{"compound": "intermetallic ZrTa₃W₈", "space_group": "P3m1", "method": "HISS", "unit cell volume [Å³]": 209.6, "number of atoms in the cell": 12, "volume per atom [Å³]": 17.47}
{"compound": "La₃InHf₅Se₃S₁₀", "space_group": "C2/m", "method": "DFT (r2SCAN)", "volume of the unit cell [Å³]": 2146, "number of formula units Z": 4, "volume per atom [Å³]": 24.39}
{"compound": "PbAl₂GeO₆", "space_group": "R3̄", "method": "r²SCAN+rVV10", "unit cell volume (hexagonal axes, 60 atoms) [Å³]": 709.2, "volume per atom [Å³]": 11.82}
{"compound": "vacancy-ordered double perovskite rubidium hexabromopalladate", "space_group": "Fm3̄m", "method": "HSE06+D3(BJ)", "cell volume V [Å³]": 1070, "number of atoms in the cell": 36, "volume per atom [Å³]": 29.72}
{"compound": "barium calcium nitride (BaCa₂N₂)", "space_group": "P3̄m1", "method": "DFT (r2SCAN)", "volume of the conventional unit cell [Å³]": 100.0, "number of atoms in the cell": 5}
{"compound": "hcp tantalum", "space_group": "P6₃/mmc", "method": "DFT (PBEsol)", "unit-cell volume (2 atoms) [Å³]": 36.31, "volume per atom [Å³]": 18.15}
{"compound": "NaInCl4", "space_group": "R-3m", "method": "PBEsol+D3(BJ)", "unit-cell volume (hexagonal axes, 18 atoms) [Å³]": 407.9}
{"compound": "Cu₂CdSiS₂Se₂", "space_group": "P1", "method": "DFT (PBEsol)", "remark": "doubtful: it relaxed to a cell whose proportions differ from the given one's by over 8%", "conventional cell volume [Å³]": 161.6, "number of atoms in the cell": 8}